With PBEsol+DMFT, we obtain for hexagonal CoTi3Hf3Sb2 [P-62m, No. 189] an electronic heat capacity coefficient γ of 17.370 mJ/(mol K²).
Calculations on orthorhombic Cu2SiTe3 [Imm2, No. 44] with r²SCAN+rVV10 yield an energy above hull of 24 meV/atom, a cohesive energy of 3.52 eV/atom, a states at Fermi level of 0.12 per eV per atom, an unenhanced Sommerfeld coefficient of 1.68 mJ/(mol K²), a density of 5.81 g/cm³ and a formation energy with spin-orbit coupling of -0.080 eV/atom. When Cu2SiTe3 (cubic or tetragonal) is measured, the density is 5.47 g/cm³ (300 K).
With PBEsol+DMFT, we obtain for Nb4Zn [Fmmm] an electronic heat capacity coefficient γ of 11.450 mJ/(mol K²).
Calculations on FeAl(s) with r2SCAN meta-GGA yield a volume change on forming from the elements of -16.3 %, a heat of formation of -21.0 kJ/mol and an energy above competing phases of 11.2 kJ/mol.
Calculations on TiWCr2N2 [P4mm] with PBEsol+DMFT yield an electronic heat capacity coefficient γ of 8.112 mJ/(mol K²).
With r²SCAN+rVV10, we obtain for monoclinic U2PaCs3Te6 [C2/m, No. 12] a cohesive energy of 4.24 eV/atom, a states at Fermi level of 0.29 per eV per atom, an unenhanced Sommerfeld coefficient of 8.3 mJ/(mol K²), a density of 6.47 g/cm³ and a formation energy with spin-orbit coupling of -1.198 eV/atom.
With r2SCAN meta-GGA, we obtain for tetragonal NbGdNaKO5 [P4/nmm, No. 129] an isochoric heat capacity (50 K) of 38.7 J/(mol K), an isochoric heat capacity (100 K) of 90.9 J/(mol K), an isochoric heat capacity (200 K) of 151.2 J/(mol K), an isochoric heat capacity (298 K) of 180.9 J/(mol K), an isochoric heat capacity (600 K) of 210.6 J/(mol K) and an isochoric heat capacity (1000 K) of 219.6 J/(mol K).
Calculations on orthorhombic Sr2RbF6 [Fmmm, No. 69] with r2SCAN meta-GGA yield an energy above hull of 85 meV/atom, a cohesive energy of 4.49 eV/atom, a states at Fermi level of 0.25 per eV per atom, an unenhanced Sommerfeld coefficient of 5.40 mJ/(mol K²) and a density of 3.86 g/cm³.
Calculations on orthorhombic Pd5Sc2Ge [Pbam, No. 55] with r2SCAN meta-GGA yield an energy above hull of 57 meV/atom, a cohesive energy of 4.87 eV/atom, a states at Fermi level of 0.58 per eV per atom, an unenhanced Sommerfeld coefficient of 10.88 mJ/(mol K²) and a density of 9.08 g/cm³.
With r2SCAN meta-GGA, we obtain for orthorhombic FeTi3B7 [Cmcm, No. 63] an energy above hull of 122 meV/atom, a cohesive energy of 6.48 eV/atom, a states at Fermi level of 0.33 per eV per atom, an unenhanced Sommerfeld coefficient of 8.6 mJ/(mol K²) and a density of 4.85 g/cm³.
Calculations on Co4RhS8 [C2/m] with r2SCAN meta-GGA yield an energy above hull of 70 meV/atom, a cohesive energy of 4.15 eV/atom, a states at Fermi level of 0.63 per eV per atom, an unenhanced Sommerfeld coefficient of 19.2 mJ/(mol K²) and a density of 4.93 g/cm³.
With r2SCAN meta-GGA, we obtain for monoclinic Pt8Ni2Fe [C2/m, No. 12] an energy above hull of 38 meV/atom, a cohesive energy of 5.55 eV/atom, a states at Fermi level of 0.84 per eV per atom, an unenhanced Sommerfeld coefficient of 21.8 mJ/(mol K²), a density of 18.24 g/cm³ and a formation energy with spin-orbit coupling of -0.140 eV/atom.
With r2SCAN meta-GGA, we obtain for tetragonal SrTe3O8 [P42/m, No. 84] a vibrational entropy (50 K) of 22 J/(mol K), a vibrational entropy (100 K) of 68 J/(mol K), a vibrational entropy (200 K) of 164 J/(mol K), a vibrational entropy (298 K) of 247 J/(mol K), a vibrational entropy (600 K) of 428 J/(mol K) and a vibrational entropy (1000 K) of 574 J/(mol K).
With PET-OMat, harmonic, at constant volume, on a structure that the potential relaxed and DFT didn't, we obtain for orthorhombic ErH6B [Pban, No. 50] a harmonic heat capacity at 298 K by a learned potential of 80.8 J/(mol K).
With r2SCAN meta-GGA, we obtain for ZrTi5Ga3 [P63/mcm] an energy above hull of 36 meV/atom, a cohesive energy of 4.63 eV/atom, a states at Fermi level of 0.77 per eV per atom, an unenhanced Sommerfeld coefficient of 16.29 mJ/(mol K²) and a density of 5.94 g/cm³.
Calculations on amorphous Al36Na31Si17Zr16 oxide with r²SCAN+rVV10 (remark: a learned potential made the glass) yield a vibrational entropy at 300 K of 2.15 k_B per atom and a zero-point energy of 80.2 meV/atom.